formula, symmetry, system, method, remark, result
NaCrF6, P-1, -, HSE06, -, theoretical VBM–CBM gap 2.81 eV
Y₃PTe₂, #164, "(101̄0) facet, 3.6 Å film", AM05, -, work function 3.75 eV
weberite-type TaHo₃O₇, -, -, r2SCAN, -, elastic stiffness C11 196 GPa; elastic stiffness C12 82.7 GPa; elastic stiffness C13 114 GPa; elastic stiffness C22 311 GPa; elastic stiffness C23 117 GPa; elastic stiffness C33 331 GPa
SrZrSe3, Pnma, -, r2SCAN+rVV10, -, mean atoms-in-molecules (AIM) basin volume for Sr 19.2 Å3; mean atoms-in-molecules (AIM) basin volume for Zr 13.4 Å3; mean atoms-in-molecules (AIM) basin volume for Se 32.0 Å3
Ag₂ZrSe₂O₆F₂, #64, "Tm incorporated on the Ag sublattice, site 8d at 0.22 0 0", r2SCAN with HSE06 band edges, further charges may be stable, "ZPL position for hole capture by a center of charge 0 2.01 eV; reorganization energy for hole capture by the q = 0 defect 1.07 eV; average phonon energy ⟨ħω⟩ for hole trapping at a defect of charge 0 53 meV; classical barrier for nonradiative hole capture in charge state 0 0.21 eV; emission maximum assuming radiative hole capture by a center of charge 0 0.94 eV; spectral width of the emission at T = 300 K (h⁺ capture, initial q = 0) 0.64 eV"
amorphous SiTe (atomic ratio Si:Te = 39:61), -, -, r2SCAN with HSE06's shift, a learned potential made the glass, index of refraction at 1550 nm 3.020
ordered Mg₀.₂₅Hg₀.₇₅Se, #215, CB electrons, r2SCAN + SOC, "The undoped crystal's own electrons and holes change the coefficient by 10 μV/K or more up to 10¹⁸ per cm³ at 600 K and up to 10¹⁹ at 900 K, and the second set's often at heavier doping and lower temperature too. Those values hang on the gap, and on giving electrons and holes the same relaxation time. r2SCAN usually makes a gap too narrow. HSE06 gives these bands a gap of 0.65 eV", maximum PF/τ at 300 K 0.70 ×10¹⁰ W/(m K² s); maximum PF/τ at 600 K 2.1 ×10¹⁰ W/(m K² s); maximum PF/τ at 900 K 4.3 ×10¹⁰ W/(m K² s)
InLa₅, #65, -, r2SCAN, -, main component Vzz of the EFG tensor at In -4.52 ×10²¹ V/m²; quadrupole asymmetry parameter for indium 0.70; In quadrupolar coupling constant CQ (absolute value) 84.5 MHz; highest zero-field quadrupole resonance frequency of the In nuclei 13.5 MHz